orthorhombic TaSbO5 (space group Amm2)
functional: PBE
unit-cell volume: 201.1 Å³
number of atoms in the cell: 14

B2 HfRu
functional: CHGNet 0.3.0 (machine-learned potential)
unit-cell volume: 34.23 Å³
number of formula units Z: 1

KMg2Si2 (space group I4/mmm)
functional: PBE
unit-cell volume: 236.3 Å³
number of formula units Z: 2

rhombohedral Hf3TiSe8 (space group R-3m)
functional: r2SCAN+D3(BJ)
unit-cell volume (hexagonal axes, 36 atoms): 897.8 Å³

rhombohedral LiScSnPbO6 (space group R3)
functional: SevenNet-l3i5 (machine-learned potential)
unit-cell volume (hexagonal axes, 30 atoms): 373.6 Å³

orthorhombic Pt5Cu (space group Cmmm)
functional: PBEsol
unit-cell volume: 173.4 Å³
number of formula units Z: 2

SrAs2P (space group P-1)
functional: r2SCAN
unit-cell volume (Z = 2): 195.6 Å³

Pd6AuBi3 (space group C2/m)
functional: r2SCAN
unit-cell volume: 397.0 Å³
number of atoms in the cell: 20

SrSc2TiO6 (space group R32)
functional: SevenNet-l3i5 (machine-learned potential)
unit-cell volume (hexagonal axes): 387.6 Å³
number of atoms in the cell: 30

(SeCl3)(ClO4) (space group P-3)
functional: r2SCAN+D4
unit-cell volume (18 atoms): 369.0 Å³

triclinic Ni4TaNb3Sb4O24 (space group P1)
functional: r2SCAN+U
unit-cell volume: 402.8 Å³
number of formula units Z: 1

Mn2Pd (space group Cmcm)
functional: r2SCAN
unit-cell volume: 178.6 Å³
number of formula units Z: 4